Within PET-OMat-S (machine-learned potential), TaWCr₂ [P4/mmm] is found to have a single-crystal elastic constant C44 of 73.43 GPa and a ν_VRH of 0.329. TaW3C2N2 [Cm] (+0.8% uniaxial strain along [001]) was studied in DFT (r2SCAN), where its average DOS within approximately ±0.2 eV of the Fermi level equals 0.216 states/eV per atom, its ΔE vs. the undeformed cell equals 1.298 meV atom⁻¹ and its tension-positive uniaxial stress equals 4.952 GPa. Electron carriers in NaSr₃BiO₆ [R-3c] was studied in HSE06 + spin-orbit coupling, where its Seebeck coefficient at 900 K and a carrier concentration of 1e+18 cm⁻³ equals -543 μV/K, its Seebeck coefficient at 900 K and a carrier concentration of 1e+19 cm⁻³ equals -346 μV/K and its Seebeck coefficient at 900 K and a carrier concentration of 1e+20 cm⁻³ equals -164 μV/K. Within DFT (r2SCAN), ScCoAl₂ [Cmcm] is found to have an imaginary part of the dielectric constant due to interband transitions at 0.5 eV of 53, an imaginary part of the dielectric constant due to interband transitions at 0.75 eV of 36, an imaginary part of the dielectric constant due to interband transitions at 1 eV of 27, an imaginary part of the dielectric constant due to interband transitions at 1.25 eV of 24, an imaginary part of the dielectric constant due to interband transitions at 1.5 eV of 22 and an imaginary part of the dielectric constant due to interband transitions at 2 eV of 20. Within hybrid DFT (HSE06), SrGa2B2O7 [Cmcm] is found to have a calculated band gap of 6.02 eV. Within DFT-LDA, Na4TlI5 [Immm] is found to have a conduction-band effective mass of 0.46 m0. Ra₂CaC₆O₆N₆ [R-3] was studied in DFT (r2SCAN), where its energy separation between the two highest valence bands equals 0.01 eV. Within hybrid DFT (HSE06), a random alloy of CuAl0.1Sc0.9O2 [P63/mmc] is found to have a calculated band gap with SOC of 3.63 eV, a calculated minimum direct band gap of 3.85 eV and a calculated band gap bowing parameter of 0.73 eV. Fr₂ReCl₆ [Fm-3m] was studied in r2SCAN+rVV10, where its E(VB) − E(VB−1) in the spin channel of the valence-band maximum equals 0.00 eV. Within HISS, a nanosheet of InSe₃ [P1] (1-layer slab) (remark: doubtful) is found to have a valence band maximum below the vacuum level of 6.04 eV. Within r2SCAN+U, MgMn(SeO4)2 [I-4m2] is found to have an rms displacement of Mg along c at 298 K of 0.102 Å, an rms vibrational amplitude of magnesium in a direction perpendicular to c at 298 K of 0.114 Å, an rms displacement of Mn along c at 298 K of 0.082 Å, an rms vibrational amplitude of manganese in a direction perpendicular to c at 298 K of 0.095 Å, an rms displacement of Se along c at 298 K of 0.070 Å and an rms vibrational amplitude of selenium in a direction perpendicular to c at 298 K of 0.085 Å. Within hybrid DFT (HSE06), RbCuPa₂S₅ [I4/mcm] is found to have a largest unsigned sphere-projected magnetic moment among protactinium sites of 0.86 μB. Hg3Zn4Se7 [I-4m2] was studied in PET-OMAD-S (machine-learned potential), where its single-crystal elastic constant C44 equals 29.88 GPa, its ν_VRH equals 0.335, its longitudinal wave velocity of the polycrystalline aggregate equals 3.543 km/s, its transverse sound velocity vt of the polycrystalline aggregate equals 1.764 km/s and its Debye temperature ΘD from the average sound velocity equals 201.7 K. NiPSe3 [C2/m] (+3.6% biaxial strain in the (001) plane) was studied in r2SCAN+SOC (remark: not the ground state), where its largest local spin magnetic moment μ_spin equals 1.364 μB and its largest magnitude of the atomic orbital moment μL equals 0.072 μB. Sc2MgPt9 [P4/mmm] was studied in DFT (r2SCAN), where its CIELAB lightness L* equals 81, its a* value equals -1, its CIELAB b* equals -7 and its colour coordinate C* (CIELAB) equals 8. CoBi₃ [P2₁/c] was studied in r2SCAN+rVV10, where its stiffness coefficient c11 equals 81.2 GPa, its stiffness coefficient c12 equals 28.2 GPa, its stiffness coefficient c13 equals 26.0 GPa, its stiffness coefficient c22 equals 42.7 GPa, its stiffness coefficient c23 equals 24.7 GPa and its stiffness coefficient c33 equals 58.9 GPa. The (110) facet of Zn₂SiO₅ [Imm2] (half a plane of O termination above ZnO) was studied in DFT (r2SCAN), where its workfunction equals 6.98 eV. Na₂MoO₃(SeO₃) [P2₁3] (T/K = 300) was studied in DFT (r2SCAN), where its median heat-carrier MFP equals 17 nm, its median group velocity of heat-carrying phonons equals 2.6 km/s and its median lifetime of heat-carrying phonons equals 6.8 ps. Within r2SCAN+rVV10, C₇H₅NO₅ [P-1] is found to have an electron effective mass me* at 11° to [011] of 4.8 m0, a me* at 11° from a of 5.9 m0 and an electron effective mass me* at 18° to [11−1] of 16 m0. HgSb₄S₈ [C2/c] was studied in DFT (r2SCAN), where its formation energy from the elements equals -0.28 eV per atom. Within r2SCAN + spin-orbit coupling, CoNi₂PtN [P4/mmm] is found to have a m_orb(Ni) for M ∥ c of 0.024 μB, a m_orb(Pt) for M ∥ c of 0.102 μB and a m_orb(N) for M ∥ c of 0.000 μB. Li₆LaAs₃ [Pnma] was studied in DFT (r2SCAN), where its calculated minimum direct band gap equals 1.12 eV. Er6Zn23Ge [Fm-3m] was studied in DFT (r2SCAN), where its Ge-site Vzz equals 0.00 ×10²¹ V/m². The (100) facet of IrBi₂ [P2₁/c] (Bi termination above Ir) was studied in r2SCAN+rVV10, where its workfunction equals 4.49 eV. AgMg₂InTe₄ [I-42m] was studied in r2SCAN and r2SCAN+rVV10 (remark: signs depend on the cell's orientation), where its Pockels coefficient r63 equals -4.40 pm/V and its Pockels coefficient r41 equals -3.74 pm/V. ordered In₀.₇₅Al₀.₂₅As₀.₅Sb₀.₅ [Cmm2] was studied in hybrid DFT (HSE06), where its lowest zone-centre optic mode frequency (negative when imaginary) equals 47.63 cm^-1. Within hybrid DFT (HSE06), Zn substituting for Ag (13-fold site) in Ag2Sn [P-62m] (1 in 18) is found to have an energy of substitution of 0.32 eV. UFe₂In [Fm-3m] was studied in DFT (PBEsol) (remark: doubtful), where its magnetic moment per atom equals 0.09 μB per atom. Within DFT (r2SCAN), Bi₅Cu₂O₁₂ [C2/m] is found to have a stiffness coefficient c46 of 2.5 GPa. Within DFT (r2SCAN), TaNiP [P-62m] is found to have a cell volume per atom of 12.8 Å^3/atom. Sc₈PdAg₂ [C2/m] was studied in DFT (r2SCAN), where its stiffness coefficient c44 equals 44.7 GPa, its stiffness coefficient c55 equals 21.2 GPa, its stiffness coefficient c66 equals 42.8 GPa, its stiffness coefficient c15 equals -5.6 GPa, its stiffness coefficient c25 equals 0.8 GPa and its stiffness coefficient c35 equals -2.0 GPa. CaBe2Ge2-type NdNi₂As₂ was studied in DFT (r2SCAN), where its Nd 5d PDOS at EF (states/eV/Nd atom) equals 0.30, its Ni 3d PDOS at EF (states/eV/Ni atom) equals 0.43, its As 4s PDOS at EF (states/eV/As atom) equals 0.021 and its As 4p PDOS at EF (states/eV/As atom) equals 0.21.